[r2SCAN+rVV10] La4NSe2S (#10): 5d-projected local density of states at the Fermi level per eV per lanthanum atom = 0.66, 4f-projected local density of states at the Fermi level per eV per lanthanum atom = 0.13, 2p-projected local density of states at the Fermi level per eV per nitrogen atom = 0.055, 4p-projected local density of states at the Fermi level per eV per selenium atom = 0.066, 3p-projected local density of states at the Fermi level per eV per sulfur atom = 0.056
[HSE06 with spin–orbit coupling] BaCu2SnS4 (CBTS) (#5), holes: (PF/τ)_max (300 K) = 18 ×10¹⁰ W/(m K² s), (PF/τ)_max (600 K) = 34 ×10¹⁰ W/(m K² s), (PF/τ)_max (900 K) = 43 ×10¹⁰ W/(m K² s)
[HSE06 with spin–orbit coupling] AlRhF6 (#148), electrons: (PF/τ)_max (300 K) = 18 ×10¹⁰ W/(m K² s), (PF/τ)_max (600 K) = 22 ×10¹⁰ W/(m K² s), (PF/τ)_max (900 K) = 19 ×10¹⁰ W/(m K² s)
[r2SCAN with spin–orbit coupling] Cu4TiSe4 (#121) (remark: The undoped crystal's own electrons and holes change the coefficient by 10 μV/K or more up to 10¹⁸ per cm³ at 900 K, and the second set's often at heavier doping and lower temperature too. Those values hang on the gap, and on giving electrons and holes the same relaxation time. r2SCAN usually makes a gap too narrow. HSE06 gives these bands a gap of 2.05 eV): S_undoped(900 K) with DOS scattering = -219 μV/K
[DFT-r2SCAN] Hf4CuGa3 (#25): EFG Vzz (Cu) = -1.59 ×10²¹ V/m², quadrupole asymmetry parameter for copper = 0.66, unsigned quadrupole coupling constant (QCC) of Cu = 8.45 MHz, highest ν_NQR(Cu) = 4.52 MHz
[DFT-r2SCAN] NaCO2Br (#12): cell volume per atom = 20.8 Å³/atom
[r2SCAN+rVV10] Ba4BiSbN (#107): N(EF) with SOC = 0.39 per eV per atom
[DFT-r2SCAN] Pd2ZrSn (P63/mmc): unsigned quadrupole coupling constant (QCC) of Zr = 24.4 MHz, highest ν_NQR(Zr) = 7.33 MHz, EFG Vzz (Sn) = 18.2 ×10²¹ V/m², quadrupole asymmetry parameter for tin = 0.00
[DFT-r2SCAN] LiPd4P2 (#65): mean Bader effective charge QB of Li = 0.90 e, mean Bader effective charge QB of Pd = -0.19 e, mean Bader effective charge QB of P = -0.07 e
[r2SCAN+rVV10] AuSeO3 (P-1): stiffness coefficient c44 = 17.2 GPa, stiffness coefficient c55 = 20.4 GPa, stiffness coefficient c66 = 13.0 GPa, stiffness coefficient c14 = 10.1 GPa, stiffness coefficient c15 = -6.5 GPa, stiffness coefficient c16 = -2.6 GPa
[DFT-r2SCAN] Y3CoC4 (#71): ΔEf = -0.32 eV atom⁻¹
[DFT-r2SCAN] ScAu4Si2 (#65): avg. Bader vol. (Sc) = 12.2 Å^3, avg. Bader vol. (Au) = 21.0 Å^3, avg. Bader vol. (Si) = 13.6 Å^3
[PET-OMAD-S (machine-learned potential)] WMoRu3Ir3 (Amm2): G_VRH = 173.3 GPa, aggregate Young's modulus Y (VRH) = 441.8 GPa, Hill-averaged Poisson ratio = 0.274, longitudinal sound speed in the polycrystalline material = 5.699 km s⁻¹, polycrystalline transverse sound velocity = 3.178 km s⁻¹, θD from the mean sound velocity = 436.8 K
[DFT-r2SCAN] MgMnZn6 (#25): magnetic polarization J = 0.37 T, spin polarization of the density of states at the Fermi level = -28 %
[LMBJ] LiTaIrAl (F-43m): harmonic average of the effective mass of holes over crystal directions = 0.291 m₀
[DFT-r2SCAN] Zr3NbC4 (#166): lattice vibrational free energy at 50 K = 69 meV per atom, lattice vibrational free energy at 100 K = 68 meV per atom, lattice vibrational free energy at 200 K = 61 meV per atom, lattice vibrational free energy at 298 K = 47 meV per atom, lattice vibrational free energy at 600 K = -32 meV per atom, lattice vibrational free energy at 1000 K = -193 meV per atom